Formula & Space group & Functional & Reflectance (450 nm) [%] & Reflectance (550 nm) [%] & Reflectance (633 nm) [%] & Reflectance (650 nm) [%] \\
\hline
terbium diantimonide & Cmce & r²SCAN+rVV10 & 41 & 43 & 48 & 50 \\